PET-OMat-S (machine-learned potential) run on Zr2Au (space group C2/m) finished: unit cell volume (12 atoms) = 255.3 Å³
revTPSS run on Sc5Si3 (space group P6_3/mcm) finished: unit cell volume = 308.8 Å³, number of formula units Z = 2
GGA-PBEsol run on G-phase MnAl12 finished: cell volume (26 atoms) = 409.0 Å³
HSE run on SrCo2Ga2 (space group Fddd) finished: volume of the unit cell (Z = 8) = 723.4 Å³, volume per atom = 18.09 Å³
MACE-MPA-0 (machine-learned potential) run on Au2InSnSb2 (space group R3m) (remark: doubtful: it relaxed to a cell whose proportions differ from the given one's by over 8%) finished: volume of the conventional unit cell (hexagonal axes, 18 atoms) = 472.6 Å³
r²SCAN run on Ca3Ag4Al7 (space group C2/m) finished: volume of the conventional unit cell (Z = 2) = 560.3 Å³
r²SCAN run on MgZrBi (space group P4/nmm) finished: conventional cell volume (Z = 2) = 143.6 Å³, volume per atom = 23.94 Å³
optB88-vdW run on wurtzite InP (space group P63mc) finished: unit cell volume = 105.5 Å³, number of formula units Z = 2
SCAN+rVV10 run on B3As2Sb (space group P3m1) finished: cell volume = 90.57 Å³, number of atoms in the cell = 6
HSE run on BaPdBiO6 (space group P312) finished: conventional cell volume (Z = 1) = 145.1 Å³, volume per atom = 16.12 Å³
LDA run on zincblende InN finished: unit-cell volume (8 atoms) = 122.3 Å³
PET-OMat-S (machine-learned potential) run on CoFe (space group Cmmm) finished: unit cell volume (4 atoms) = 45.57 Å³
N12 run on FrCs3Cl4 (space group Cmmm) finished: unit-cell volume (16 atoms) = 699.2 Å³
PET-MAD-S 1.6 (machine-learned potential) run on Sn6Si5C (space group P3m1) finished: unit cell volume (Z = 1) = 305.6 Å³
OFR2 run on NiIn2 (space group Fm-3m) finished: conventional cell volume = 230.6 Å³, number of formula units Z = 4
r²SCAN run on KScZr2O2N2 (space group R3m) finished: unit cell volume (hexagonal axes) = 310.3 Å³, number of atoms in the cell = 24